formula  space group  functional  result
CuRuMo₃Nb₃  Pmm2  PET-OMat-S (machine-learned potential)  volume of the conventional unit cell 128.8 Å³; number of atoms in the cell 8
CaBa₂B₂Se₅S  P1  DFT-HSE06  volume of the conventional unit cell (11 atoms) 299.2 Å³
Cu₂PbO₂  I4₁/amd  PBEsol+U  volume of the conventional unit cell (Z = 4) 292.4 Å³
Cu₃AsS₃Se  Ama2  DFT-PBEsol  volume of the conventional unit cell (32 atoms) 593.7 Å³
NiCo₂RuSi₈  Cmmm  DFT-r2SCAN  volume of the conventional unit cell (Z = 2) 316.2 Å³; volume per atom 13.18 Å³
Li3YAs2  C2/m  DFT-HSE06  volume of the conventional unit cell 208.0 Å³; number of atoms in the cell 12
V₃NbSr₅O₁₅  P3m1  DFT-PBEsol  volume of the conventional unit cell (24 atoms) 288.3 Å³
WUO₆  P1̄  r2SCAN+rVV10  volume of the conventional unit cell 461.4 Å³; number of formula units Z 4
Ca2NF  R-3m  DFT-PBEsol  volume of the conventional unit cell (hexagonal axes, 12 atoms) 180.6 Å³
CoIrNb  P6₃/mmc  DFT-r2SCAN  volume of the conventional unit cell 82.88 Å³; number of formula units Z 2
HgMg₂Te₃  Imm2  HSEsol  volume of the conventional unit cell (12 atoms) 400.1 Å³
Ge₃Si₂C₃  Fmm2  vdW-DF2  volume of the conventional unit cell (32 atoms) 475.0 Å³
Sr₃Sb₂P  P6̄2m  DFT-r2SCAN  volume of the conventional unit cell 414.4 Å³; number of formula units Z 2
Rb2AgHCl6  P21/c  r2SCAN+rVV10  volume of the conventional unit cell 524.4 Å³; number of atoms in the cell 20
Cu₂AuLa₃  P4/mmm  r2SCAN+D3(BJ)-ATM  volume of the conventional unit cell (6 atoms) 148.7 Å³
WZrC  Ima2  PET-MAD-S 1.6 (machine-learned potential)  volume of the conventional unit cell (12 atoms) 160.1 Å³; volume per atom 13.34 Å³